Simulation summary

r2SCAN meta-GGA gives CaPbO2S in P4mm a unit cell volume (5 atoms) of 93.75 Å³.
DFT (PBEsol) gives Ga3AlS6 in R3 a unit-cell volume (hexagonal axes, 30 atoms) of 531.9 Å³.
HSE06 hybrid DFT gives Ta3W2CN4 in P3m1 a unit cell volume of 104.9 Å³ and a number of atoms in the cell of 10.
r2SCAN meta-GGA predicts that ZrNiGe in Pnma has a unit cell volume of 186.5 Å³ and a number of formula units Z of 4.